Compound  Symmetry  Functional  Result
MgTe  F-43m  PBEsol, with HSE06's band energies  acoustic-phonon resistivity share ρac/ρ for electrons (nearest 5%) 15 %; electron transport relaxation time τe 31 fs; best-axis electron mobility from a full-matrix-element calculation 150 cm²/Vs; absolute value of the Seebeck coefficient S at n = 10¹⁸ cm⁻³ (n-type, same model) 420 uV/K; electron density-of-states effective mass (HSE06) 0.82 m_e; acoustic-phonon share of the inverse hole mobility 1/μh (nearest 5%) 20 %
AlGaN2  P3m1  PBEsol, with HSE06's band energies  acoustic-phonon resistivity share ρac/ρ for electrons (nearest 5%) 30 %; electron transport relaxation time τe 160 fs; best-axis electron mobility from a full-matrix-element calculation 1200 cm²/Vs; absolute value of the Seebeck coefficient S at n = 10¹⁸ cm⁻³ (n-type, same model) 290 uV/K; electron density-of-states effective mass (HSE06) 0.25 m_e; μn in the basal plane of a hexagonal, trigonal or tetragonal structure 1200 cm²/Vs